With r2SCAN with HSE06 band edges, we obtain for Co incorporated on the Zn sublattice in wurtzite zinc(II) oxide [P6_3mc] (in the growth that favours it most) (remark: further charges may be stable) a formation energy (charge +1, Fermi level at VBM) of -1.22 eV and a formation energy (charge 0, Fermi level at VBM) of 0.23 eV.

With r2SCAN with HSE06 band edges, we obtain for Li incorporated on the Mg sublattice in Ba2MgB2O6 [R-3m] (in the growth that favours it most) (remark: further charges may be stable) a formation energy (charge 0, Fermi level at VBM) of 1.60 eV and a formation energy (charge -1, Fermi level at VBM) of 2.55 eV.

Calculations on antisite Ga on the Al sublattice in Al2GaAs3 [Cc] (site 4a at 0.5 0.08 0.5, in the growth that favours it most) with r2SCAN with HSE06 band edges yield a formation energy (charge 0, Fermi level at VBM) of -0.02 eV.

Calculations on Mg incorporated on the Sc sublattice in Sc2KF7 [Cmmm] (in the growth that favours it most) with r2SCAN with HSE06 band edges (remark: further charges may be stable) yield a formation energy (charge -1, Fermi level at VBM) of 3.44 eV.